First-principles data

With DFT-r2SCAN, we obtain for ZrAu2Ga [Fm-3m] a formation energy of -0.5 eV atom⁻¹.
With DFT-PBEsol, we obtain for BaLa2Mn [R3m] a D(E) averaged from about 0.2 eV below to about 0.2 eV above E_F of 1.440 states/eV per atom, a mean Fermi velocity ⟨v_F⟩ of 2.071 10⁵ m/s, a degree of spin polarisation around E_F of -36.77 % and a highest spin moment of any atom of 1.966 μ_B.
Calculations on TiIrPtZn [I-4m2] with PBEsol+SOC yield an electron–phonon coupling constant λ of 0.22, a proportion of the total e-ph coupling strength λ carried by the three lowest-lying branches of 40 %, a superconducting transition temperature of 0.00 K, a superconducting Tc from anisotropic theory of 0.00 K, a phonon-enhanced Sommerfeld coefficient of 3.8 mJ/(K² mol of formula units) and a density of states at the Fermi level for both spins of 0.33 per eV per atom.
With DFT-r2SCAN, we obtain for Rh2CuB [Cmcm] a mean Bader basin volume V_Bader of Rh of 14.4 Å3, a mean Bader basin volume V_Bader of Cu of 11.0 Å3 and a mean Bader basin volume V_Bader of B of 6.4 Å3.
Calculations on Sc2Zr5O13 [R3] (at 300 K) with DFT-r2SCAN yield a lattice thermal conductivity κ_L of an individual 100 nm crystallite along the a axis of 1.7 W/(m K), a lattice contribution to the thermal conductivity along b within one grain of size 100 nm of 1.7 W/(m K) and an intragranular κ_lat along the c axis (grain size 100 nm) of 1.8 W/(m K).
With r2SCAN+rVV10 with HSE06 band edges, we obtain for the Cs (110) [Im-3m]/Ca2Ge (100) [Pnma] interface (remark: this method failed a lab check: a barrier's change between two metals on one substrate) an n-SBH of 0.182 eV and a p-SBH of 0.513 eV.
Calculations on ScTi3Sb2 [I4mm] with DFT-r2SCAN yield a colour parameter L* of 72, an a* of 4, a b* value of 4 and a CIELAB chroma C* of 6.
With r2SCAN+rVV10 with HSE06 band edges, we obtain for Rh(111) on MgWO4(010) (wolframite structure) an n-SBH of 1.02 eV.